Simulation summary

compound  space group  case  functional  result  observed
Hf8C2O  C2/m  -  r2SCAN, harmonic  band-edge frequency ratio f_upper/f_lower of the first phononic bandgap calculated with r2SCAN (1 if no gap exists) 1.91; vibrational zero-point energy at the r²SCAN level 43.3 meV atom⁻¹; r2SCAN vibrational entropy at 298 K 339 J/(mol K)  -
antiperovskite Fe3PdN  -  -  DFT-r2SCAN  energy above hull (E_hull) 0.0 meV atom⁻¹; E_coh 4.73 eV per atom; total density of states (TDOS) at E_F 0.66 per eV per atom; unrenormalized Sommerfeld coefficient γ_0 7.75 mJ/(mol K²); theoretical density 8.41 g cm⁻³  -
Y7Co2Bi2  Imm2  -  DFT-r2SCAN  energy above hull (E_hull) 96 meV atom⁻¹; E_coh 4.29 eV per atom; total density of states (TDOS) at E_F 0.62 per eV per atom; unrenormalized Sommerfeld coefficient γ_0 16.2 mJ/(mol K²); theoretical density 6.34 g cm⁻³; energy of formation including the spin-orbit interaction -0.382 eV per atom  -
Y6Ru5Pt  Immm  -  DFT-r2SCAN  energy above hull (E_hull) 20 meV atom⁻¹; E_coh 5.64 eV per atom; total density of states (TDOS) at E_F 0.50 per eV per atom; unrenormalized Sommerfeld coefficient γ_0 14.2 mJ/(mol K²); theoretical density 8.65 g cm⁻³; energy of formation including the spin-orbit interaction -0.473 eV per atom  -
Pt8Ag  P-31m  -  r2SCAN, harmonic  band-edge frequency ratio f_upper/f_lower of the first phononic bandgap calculated with r2SCAN (1 if no gap exists) 1; vibrational zero-point energy at the r²SCAN level 21.9 meV atom⁻¹; r2SCAN vibrational entropy at 298 K 373.5 J/(mol K)  -
Ti2CrCo  P4/mmm  -  DFT-r2SCAN  energy above hull (E_hull) 31 meV atom⁻¹; E_coh 4.57 eV per atom; total density of states (TDOS) at E_F 0.52 per eV per atom; unrenormalized Sommerfeld coefficient γ_0 4.96 mJ/(mol K²); theoretical density 6.23 g cm⁻³  -
ScZr2Zn  Cm  -  DFT-r2SCAN  energy above hull (E_hull) 88 meV atom⁻¹; E_coh 4.34 eV per atom; total density of states (TDOS) at E_F 0.79 per eV per atom; unrenormalized Sommerfeld coefficient γ_0 7.48 mJ/(mol K²); theoretical density 5.79 g cm⁻³  -
Li2O2  Pnnm  element: Li  harmonic phonons in HSE06 (as a correction to r2SCAN's)  ω_upper/ω_lower of the lowest phonon gap (HSE06, 1 if none) 1.41; HSE06 zero-point energy 75.9 meV atom⁻¹; phonon entropy at 298 K calculated with the HSE06 hybrid functional 62.0 J/(mol K); heat capacity at 298 K in the harmonic approximation (HSE06) 72.4 J/(mol K); mean vibration frequency ⟨ω⟩ of lithium atoms at the HSE06 level 423 cm-1; HSE06 mean force constant of Li 80 N/m  Li2O2 (P63/mmc): standard entropy 56.48 J/(mol K) (298 K), heat capacity 70.6 J/(mol K) (298 K)